DFT results

Formula & Space group & Method & Remark & Highest zone-center phonon frequency [cm⁻¹] \\
\hline
C4 Ta3 W1 & Amm2 & PET-OMAD-S (machine-learned potential) & without LO-TO splitting & 740 \\
Au1 Ir1 Ta1 & Imm2 & r2SCAN meta-GGA & without LO-TO splitting & 174 \\